{"compound": "cubic Hf3TaNi2 intermetallic", "space_group": "Fd-3m", "method": "r2SCAN, quasi-harmonic to first order", "average linear CTE at 300 K (r2SCAN) [10⁻⁶/K]": 7.5, "r²SCAN mean coefficient of linear thermal expansion (CLTE) between 300 and 1000 K [10⁻⁶/K]": 7.9, "average Grüneisen parameter at 300 K (r2SCAN)": 1.48, "thermal pressure coefficient αK_T at 300 K calculated with r²SCAN [MPa/K]": 3.52}
{"compound": "phenakite-type Be2GeO4", "method": "r2SCAN, quasi-harmonic to first order", "average linear CTE at 300 K (r2SCAN) [10⁻⁶/K]": 3.0, "r²SCAN mean coefficient of linear thermal expansion (CLTE) between 300 and 1000 K [10⁻⁶/K]": 5.5, "average Grüneisen parameter at 300 K (r2SCAN)": 0.58, "thermal pressure coefficient αK_T at 300 K calculated with r²SCAN [MPa/K]": 1.50}
{"compound": "hexagonal BaGdZn2Ge2 (barium gadolinium zinc germanide)", "space_group": "P6_3/mmc", "method": "r2SCAN, quasi-harmonic to first order", "average linear CTE at 300 K (r2SCAN) [10⁻⁶/K]": 12.7, "r²SCAN mean coefficient of linear thermal expansion (CLTE) between 300 and 1000 K [10⁻⁶/K]": 13.0, "average Grüneisen parameter at 300 K (r2SCAN)": 1.38, "thermal pressure coefficient αK_T at 300 K calculated with r²SCAN [MPa/K]": 2.30}
{"compound": "FeCoGa", "space_group": "P-3m1", "method": "r2SCAN, quasi-harmonic to first order", "average linear CTE at 300 K (r2SCAN) [10⁻⁶/K]": 12.7, "r²SCAN mean coefficient of linear thermal expansion (CLTE) between 300 and 1000 K [10⁻⁶/K]": 13.3, "average Grüneisen parameter at 300 K (r2SCAN)": 1.83, "thermal pressure coefficient αK_T at 300 K calculated with r²SCAN [MPa/K]": 5.97}